DFT results

## antifluorite sodium sulfide [Fm3̄m], cerium-for-sodium substitution (Ce(Na)), at the chemical potential limit most favorable to the defect
r2SCAN with HSE06 band edges results
remark: further charges may be stable
defect formation energy ΔHD,q (q = +3, EF = EV): -3.21 eV
defect formation energy ΔHD,q (q = +2, EF = EV): -3.68 eV
defect formation energy ΔHD,q (q = +1, EF = EV): -1.18 eV